Computed values

| Crystal | Space group | Functional | Spin magnetization [T] |
|---|---|---|---|
| orthorhombic intermetallic Sc6Mn2Ag | #71 | r²SCAN with spin–orbit coupling | 0.20 |